Simulation summary

When Rb2HfF6 (P-3m1) is calculated with r2SCAN meta-GGA, the phonon entropy at 50 K is 50.4 J/(mol K), the phonon entropy at 100 K is 125.1 J/(mol K), the phonon entropy at 200 K is 234.0 J/(mol K), the phonon entropy at 298 K is 309.6 J/(mol K), the phonon entropy at 600 K is 456.3 J/(mol K) and the phonon entropy at 1000 K is 567.9 J/(mol K).

When Ag$_2$Sc$_2$GeO$_6$ (C2/m, monoclinic) is calculated with r2SCAN meta-GGA, the heat capacity C$_v$ at 50 K is 44 J/(mol K), the heat capacity C$_v$ at 100 K is 89 J/(mol K), the heat capacity C$_v$ at 200 K is 168 J/(mol K), the heat capacity C$_v$ at 298 K is 212 J/(mol K), the heat capacity C$_v$ at 600 K is 256 J/(mol K) and the heat capacity C$_v$ at 1000 K is 267 J/(mol K).